LuPtSn in P$\bar{6}$2m | r²SCAN | bulk modulus: 126 GPa
CrRhO$_{4}$ in Cmmm | r2SCAN+U | bulk modulus: 244 GPa
antifluorite Mg$_{2}$Pb | r2SCAN, Reuss's bound at 300 K | bulk modulus: 39 GPa; vs observed: bulk modulus = 38.6 GPa (Voigt average from measured stiffnesses)
AgInGeSe4 in I-4 | r2SCAN+rVV10 | bulk modulus: 37 GPa
PdCu$_{2}$Ga$_{3}$ in Pmc2$_{1}$ | r²SCAN | bulk modulus: 114 GPa
MgAs$_{2}$O$_{4}$ in P4$_{2}$/mbc | r²SCAN | bulk modulus: 63 GPa
Nb$_{4}$InSnC$_{2}$ in P$\bar{6}$m2 | r²SCAN | bulk modulus: 170 GPa
LiZnP3O9 in P212121 | r²SCAN | bulk modulus: 86 GPa
SeF$_{4}$ in P2$_{1}$2$_{1}$2$_{1}$ | r2SCAN+rVV10 | bulk modulus: 13 GPa
ordered W$_{0.5}$Mo$_{0.5}$N$_{2}$ in P$\bar{6}$m2 | r²SCAN | bulk modulus: 364 GPa
TaNbCr$_{3}$Co in P2/c, (2+2) SL | MACE-MPA-0 (machine-learned potential) | bulk modulus: 198 GPa
Ba$_{3}$Ca$_{4}$Ag$_{4}$ in Immm | r²SCAN | bulk modulus: 23 GPa
La$_{3}$Ru$_{2}$ in R$\bar{3}$c | r²SCAN | bulk modulus: 42 GPa
ordered In$_{0.5}$Al$_{0.5}$O in R$\bar{3}$m | r²SCAN | bulk modulus: 168 GPa
SO$_{3}$ in P2$_{1}$/c | r2SCAN+rVV10 | bulk modulus: 17 GPa
Mg2(SO3)(SO4) in P-1 | r²SCAN | bulk modulus: 70 GPa